r2SCAN+rVV10 gives monoclinic In<sub>2</sub>(BF<sub>4</sub>)F in Cm an effective mass of electrons along the crystallographic a axis of 0.051 m₀, a m<sub>e</sub>*[010] of 1.3 m₀ and an electron effective mass perpendicular to the ab plane of 47 m₀.
r2SCAN+U predicts that tetragonal MgNiF<sub>4</sub> in I4<sub>1</sub>md has an electron effective mass in the ab plane of 4.3 m₀ and a conduction-band effective mass along c of 6.2 m₀.
r2SCAN+U predicts that triclinic CsFePO<sub>4</sub>·6H<sub>2</sub>O in P1 has an electron m* at 25° relative to the a–b plane normal of 0.52 m₀ and a conduction-band effective mass normal to that direction of 0.51 m₀.
r²SCAN predicts that monoclinic RbBiGeO<sub>4</sub> in P2<sub>1</sub>/m has an effective mass of electrons along the crystallographic a axis of 0.72 m₀, a m<sub>e</sub>*[010] of 1.2 m₀ and an electron effective mass perpendicular to the ab plane of 47 m₀.
r²SCAN gives monoclinic K<sub>2</sub>Zn<sub>3</sub>F<sub>8</sub> in C2/m a m<sub>e</sub>*[010] of 0.53 m₀, a conduction-band effective mass along c of 0.55 m₀ and a m<sub>e</sub>* (⊥ bc) of 0.65 m₀.
r2SCAN+rVV10 gives orthorhombic Cs<sub>2</sub>LiVS<sub>4</sub> in Fddd an effective mass of electrons along the crystallographic a axis of 1.1 m₀, a m<sub>e</sub>*[010] of 2.3 m₀ and a conduction-band effective mass along c of 2.4 m₀.
r²SCAN predicts that Ta2Pd3S8 in Pbam has a conduction-band effective mass along c of 0.39 m₀, an effective mass of electrons along the crystallographic a axis of 1.1 m₀ and a m<sub>e</sub>*[010] of 2.7 m₀.
r2SCAN+rVV10 predicts that monoclinic TlSrBr<sub>3</sub> in P2<sub>1</sub>/m has a m<sub>e</sub>*[010] of 0.48 m₀, an electron effective mass at 19° from the c axis of 0.51 m₀ and a m<sub>n</sub>* at 19° to the bc-plane normal of 1.1 m₀.